Calculated properties

formula, symmetry, functional, result
tetragonal In₂PtRh, "P4/mmm, no. 123", r²SCAN, orbital-resolved DOS at EF for Rh 4d (eV⁻¹ per Rh atom) 0.54; orbital-resolved DOS at EF for Pt 5d (eV⁻¹ per Pt atom) 0.23; orbital-resolved DOS at EF for In 5s (eV⁻¹ per In atom) 0.032; orbital-resolved DOS at EF for In 5p (eV⁻¹ per In atom) 0.21
monoclinic Zn₂Mg₂Y₃, "C2/m, no. 12", r²SCAN, orbital-resolved DOS at EF for Y 4d (eV⁻¹ per Y atom) 1.42; orbital-resolved DOS at EF for Zn 3d (eV⁻¹ per Zn atom) 0.013